DFT results

- NiGeP3 in Cc: PET-OMat-S (machine-learned potential) energy of formation -0.22 eV per atom
- ZrTiMo in Imma: r2SCAN meta-GGA plasma frequency 3.67 eV, rms Fermi velocity 2.91 ×10⁵ m/s, resistivity times mean free path 11.3 ×10⁻¹⁶ Ω m², lowest plasma frequency 3.06 eV, highest plasma frequency 4.48 eV, resistivity times mean free path along best axis 7.88 ×10⁻¹⁶ Ω m²
- Pr2ZrO2 in I4/mmm: DFT (PBEsol) (remark: doubtful: the cells may be in different spin or electronic states, so their differences needn't come from the stated change) density 6.431 g/cm³, mean distance to the nearest neighbour 2.535 Å, lattice constant a 3.897 Å, lattice constant c 13.77 Å
- ZrNbVWO10 in P2: r2SCAN+rVV10 density 5.07 g/cm³, energy above competing phases 88 meV/atom, cohesive energy 6.66 eV/atom
- SrCaSb2As2 in Pm: r2SCAN+rVV10 unscreened plasma energy of free electrons 3.03 eV, least unscreened plasma energy over polarisations 1.35 eV, lowest plasmon 13.67 eV, plasmonic quality −ε1/ε2 at 633 nm 0.56, sunlight absorbed by an opaque piece 47 %
- Sc3Pd12Zn in P4/mmm: r2SCAN meta-GGA mean interband ε2 from 800 to 2500 nm 20
- C13H15CuN3O5 in Pc: r2SCAN+rVV10 gap slope with pressure 1.4 meV/GPa, calculated gap slope with log volume -0.02 eV, calculated least direct gap slope with log volume -0.06 eV, hydrostatic bulk modulus 13.5 GPa
- La4Ni2Zn3 in P2/m: r2SCAN meta-GGA shear modulus 21.6 GPa, Young's modulus 56.8 GPa, Poisson ratio 0.31, density 6.85 g/cm³, hydrostatic bulk modulus 50.2 GPa, universal anisotropy index 0.34